formula & space group & case & functional & remark & result \\
\hline
Sn4Se3S2 & C2/m & - & r²SCAN+rVV10 & - & C46 -4.7 GPa \\
Y2Pt2Si & C2/c & - & DFT (r2SCAN) & - & L* (CIELAB colour) 75; colour parameter a* -1; b* coordinate in CIELAB colour space 9; C* (CIELAB color) 9 \\
CaLa8Ir4 & C2/m & - & DFT (r2SCAN) & - & dNN(La–Ir) 2.86 angstrom; dNN(Ca–La) 4.20 angstrom \\
VRu2Ir & P1 & - & DFT (r2SCAN) & - & unscreened plasma frequency 4.07 eV; Fermi-surface rms average of vF 3.43 ×10⁵ m/s; resistivity–mean free path product (ρλ) 11.5 ×10⁻¹⁶ Ω m²; min. plasma freq. 3.63 eV; ħω_p (max) 4.49 eV; product of resistivity and electron mean free path along the most favourable axis 9.94 ×10⁻¹⁶ Ω m² \\
Mg2BrCl3 & R-3m & Pm_Mg, at (0, 0, 0) on Wyckoff site 3a, growth optimized to form this defect & r²SCAN+rVV10 with HSE06 band edges & - & E_form (EF at midgap) -0.08 eV \\
C4H5NO4Se & P-1 & +1.6% uniaxial strain parallel to [010] & r²SCAN+D3(BJ) & - & computed bandgap 3.57 eV \\
Li2GaBTe4 & I-4 & - & DFT (r2SCAN) & - & frequency of the lowest Γ-point optical mode (negative values denote imaginary frequencies) 54.61 cm-1; mean electronic dielectric constant ε∞ 6.936; directionally averaged long-wavelength refractive index 2.634; double refraction (ne − no) 0.092 \\
SnSe2 on Bi2Te3 & - & - & r²SCAN+rVV10 & - & binding energy per unit area 13.35 meV/Å²; vdW gap width 3.53 angstrom; interfacial dipole 0.102 eV \\
MgTi2Pd8 & C2/m & - & DFT (r2SCAN) & - & bare Drude plasma energy 3.01 eV; lowest principal unscreened plasma frequency 2.79 eV; lowest plasmon energy 8.76 eV; αs (opaque sample) 38 %; visible light transmittance of a 10 nm film 16 %; hyperbolic bandwidth 0.00 eV \\
Sc2Al3 & P4/m & - & DFT (r2SCAN) & - & volumetric mass density 3.044 g/cm³; average distance from each atom to its closest neighbor 2.882 angstrom; a-axis length 6.688 angstrom; c-axis lattice parameter 4.167 angstrom; Sc-site bond length averaged over the 12 nearest neighbours 2.991 angstrom \\
SrAgBi & P63/mmc & - & r²SCAN+rVV10 & - & D(EF) 0.010 per eV per atom \\
Pd4PtCu3 & Immm & - & DFT (r2SCAN) & - & interband imaginary permittivity ε″ at 0.5 eV 121; interband imaginary permittivity ε″ at 0.75 eV 91; interband imaginary permittivity ε″ at 1 eV 55; interband imaginary permittivity ε″ at 1.25 eV 36; interband imaginary permittivity ε″ at 1.5 eV 28; interband imaginary permittivity ε″ at 2 eV 18 \\
AgAu3Zn8 & Fmmm & - & DFT (r2SCAN) & - & real dielectric function ε1(633 nm) -18; optical dielectric constant (imaginary part, 633 nm) 14 \\
NbRuBi & F-43m & - & hybrid DFT (HSE06) & - & computed bandgap 1.12 eV \\
VNiAs2 & Pnma & - & DFT (r2SCAN) & - & EFG Vzz (V) -1.45 ×10²¹ V/m²; quadrupole asymmetry parameter for vanadium 0.10; absolute value of eQV_zz/h at the vanadium nucleus 1.83 MHz; frequency of the uppermost V NQR line 0.391 MHz; EFG Vzz (Ni) -2.53 ×10²¹ V/m²; quadrupole asymmetry parameter for nickel 0.40 \\
Rb2Pb2Te2Se & C2/m & - & r²SCAN + SOC & - & valence-band spin splitting 0.00 meV; valence-band spin-splitting coefficient α 0.00 eV Å; spin splitting ΔCB 0.00 meV; conduction-band spin-splitting coefficient α 0.00 eV Å \\
Pd4In & C2/m & - & DFT (r2SCAN) & - & per-atom electron population of the occupied Pd(4d) states 9.4; DOS-weighted average of E − EF over occupied Pd 4d states -2.44 eV; per-atom electron population of the occupied In(5s) states 1.1; DOS-weighted average of E − EF over occupied In 5s states -6.25 eV; per-atom electron population of the occupied In(5p) states 1.9; DOS-weighted average of E − EF over occupied In 5p states -3.55 eV \\
In2PuO6 & P42/mnm & - & r²SCAN+U & - & formation energy relative to the convex hull 121 meV atom⁻¹; volumetric mass density 7.83 g/cm³ \\
RbKPdSe2 & Imm2 & - & r²SCAN+rVV10 & - & electron DOS effective mass 2.6 m0; effective density of states in the conduction band at room temperature 1e+20 cm^-3; E_CB2 − E_CB1 2.71 eV; hole effective mass mp* 1.6 m0; DOS effective mass m*_DOS (holes) 6.3 m0; effective density of states in the valence band at room temperature 4e+20 cm^-3 \\
La2Mg5Ag5 & Pmmm & - & DFT (r2SCAN) & - & dNN(Mg–Ag) 2.78 angstrom; dNN(La–Ag) 3.29 angstrom \\
Co3Ni & Pmmn & (100) surface, 11.9 Å film & DFT (LDA) & - & work function 5.39 eV \\
MgGeAs2 (001) [I-42d]/CdSnP2 (100) [I-42d], lattice match 3 & - & - & hybrid DFT (HSE06) & not checked against measurements & VBO (film − the substrate) 0.23 eV; CBO (film − the substrate) 0.55 eV \\
La2Ni2O7 & Fd-3m & - & DFT (PBEsol) & - & formation energy from the elements -1.90 eV per atom \\
Mg12In3Bi & P4/mmm & - & DFT (r2SCAN) & - & interband imaginary permittivity ε″ at 0.5 eV 76; interband imaginary permittivity ε″ at 0.75 eV 36; interband imaginary permittivity ε″ at 1 eV 46; interband imaginary permittivity ε″ at 1.25 eV 41; interband imaginary permittivity ε″ at 1.5 eV 37; interband imaginary permittivity ε″ at 2 eV 21 \\